DFT results

Ir₄Co (R-3m) was studied in vdW-DF2, where its total magnetic moment per formula unit equals 1.68 μB. Within r2SCAN, HfTaMo₂C₄ (Pnnm) is found to have a total magnetic moment per formula unit of 0.00 μB. Within vdW-DF2, filled skutterudite LaFe₄Sb₁₂ is found to have a total magnetic moment per formula unit of 0.98 μB. Cs₂NaTiCl₆ (Fm-3m) was studied in HSE06, where its total magnetic moment per formula unit equals 1.0 μB. BaGeF₆ (R-3) was studied in HSE06, where its total magnetic moment per formula unit equals 0.00 μB. Within r2SCAN, Ir₃₂In₁₅SiB₃₂ (C2/m) is found to have a total magnetic moment per formula unit of 0.00 μB. Within r2SCAN+rVV10, MnNiRuGa (F-43m) is found to have a total magnetic moment per formula unit of 4.11 μB. MnPtBi (P4₂/mmc) was studied in r2SCAN (remark: another spin order may be lower), where its total magnetic moment per formula unit equals 4.66 μB. Within r2SCAN, cubic AlAs is found to have a total magnetic moment per formula unit of 0.00 μB. Within r2SCAN+rVV10, Sb3Se4 (C2/m) is found to have a total magnetic moment per formula unit of 0.00 μB. Mn₃Co₃Sn₂ (Amm2) was studied in PBEsol (remark: another spin order may be lower), where its total magnetic moment per formula unit equals 11.27 μB. Within r2SCAN, NiCuAu (Cmcm) is found to have a total magnetic moment per formula unit of 0.28 μB. Within PBEsol+SOC, ErFeC₂ (Amm2) (remark: other calculations of this phase find no net moment) is found to have a total magnetic moment per formula unit of 2.74 μB. Y₂SnTe₇ (Cmmm) was studied in optB86b-vdW, where its total magnetic moment per formula unit equals 0.00 μB. Pd3Ni5 (Pm) was studied in LDA (remark: another spin order may be lower), where its total magnetic moment per formula unit equals 4.21 μB. Within LDA, FeMnSSe (R3m) (remark: another spin order may be lower) is found to have a total magnetic moment per formula unit of 4.8 μB. La₃TiAl₂O₉ (P4/mmm) was studied in PBE (remark: another spin order may be lower), where its total magnetic moment per formula unit equals 0.65 μB. SrCa₃O₄ (Pm-3m) was studied in r2SCAN, where its total magnetic moment per formula unit equals 0.00 μB. Tl2Ge2Te3 (C2) was studied in r2SCAN+rVV10, where its total magnetic moment per formula unit equals 0.00 μB. Ta₂₀C₁₉ (C2/m) was studied in r2SCAN, where its total magnetic moment per formula unit equals 0.00 μB. Ti₃O₅ (C2/m) was studied in r2SCAN, where its total magnetic moment per formula unit equals 0.00 μB. Within r2SCAN, CuCrTiSe₄ (Ima2) (remark: another spin order may be lower) is found to have a total magnetic moment per formula unit of 3.00 μB. Na₂LiFeF₆ (Fm-3m) was studied in r2SCAN+U, where its total magnetic moment per formula unit equals 0.00 μB. Within r2SCAN, BaCaRu₃O₁₀ (Cm) (remark: doubtful; another spin order may be lower) is found to have a total magnetic moment per formula unit of 2.03 μB.